We ran r²SCAN+U on rhombohedral NiBO3 (space group R-3c) and found that its energy above the convex hull is 80 meV/atom, its N(EF) is 0.20 per eV per atom, its γ_bare is 2.35 mJ/(mol K²) and its calculated density is 4.64 g/cm³.

We ran DFT (r2SCAN) on monoclinic MnZr5N6 (space group C2/m) and found that its energy above the convex hull is 18 meV/atom, its cohesive energy of the solid is 6.76 eV/atom, its N(EF) is 0.29 per eV per atom, its γ_bare is 8.0 mJ/(mol K²) and its calculated density is 6.93 g/cm³.

When tetragonal Mn2Co2Ir2AlSi (space group P-4m2) is calculated with DFT (r2SCAN), the energy above the convex hull is 37 meV/atom, the cohesive energy of the solid is 5.39 eV/atom, the N(EF) is 0.33 per eV per atom, the γ_bare is 6.24 mJ/(mol K²), the calculated density is 11.06 g/cm³ and the formation energy per atom including spin-orbit coupling is -0.584 eV/atom.

We ran DFT (r2SCAN) on tetragonal V2MoB2 (space group P4/mbm) and found that its energy above the convex hull is 58 meV/atom, its cohesive energy of the solid is 6.15 eV/atom, its N(EF) is 0.36 per eV per atom, its γ_bare is 4.25 mJ/(mol K²) and its calculated density is 7.04 g/cm³.